DFT results

compound, symmetry, functional, volume of the conventional unit cell [Å³], number of atoms in the cell
ordered BeSe0.75S0.25, "P-43m, cubic", DFT-PBE, 132.8, 8